Computed values

| Formula | Space group | Case | Functional | Remark | Result |
|---|---|---|---|---|---|
| Mg8Pt2Cu | Immm | - | DFT (r2SCAN) | - | mean Bader basin volume (Mg) 7.2 Å³; mean Bader basin volume (Pt) 49.6 Å³; mean Bader basin volume (Cu) 43.8 Å³ |
| calcium zinc phosphate | #2 | (001) facet, terminated by O over Zn, from the bulk band edges | hybrid DFT (HSE06) | - | surface ionization energy 9.03 eV |
| Hf$_2$Ni$_3$Cu$_3$ | #155 | - | RPA@r2SCAN | - | formation energy -0.30 eV/atom |
| RhNi$_2$Sn | #123 | - | DFT (PBEsol) | - | lattice constant a 3.763 Å; lattice constant c 3.773 Å; density 10.53 g/cm³; mean distance to the nearest neighbour 2.661 Å |
| vanadium ditelluride | #186 | +1.5% (0001) biaxial strain | r2SCAN+rVV10 | doubtful | energy relative to the unstrained cell 1.941 meV/atom; mean in-plane stress, positive in tension 0.846 GPa |
| LaScGe$_2$O$_7$ | #5 | - | DFT (r2SCAN) | - | elastic constant (C11) 259 GPa; elastic constant (C12) 83.3 GPa; elastic constant (C13) 105 GPa; elastic constant (C22) 153 GPa; elastic constant (C23) 104 GPa; elastic constant (C33) 184 GPa |
| InNpCl5 | C2/c | - | r2SCAN+rVV10 | - | formation energy -1.82 eV/atom |
| TiW2NbO8 | Imm2 | (010) surface, 3.4 Å film | DFT (r2SCAN) | - | mean distance to the nearest neighbour 1.933 Å; distance between the film's outermost nuclei 2.573 Å; shortest distance between two atoms 1.882 Å |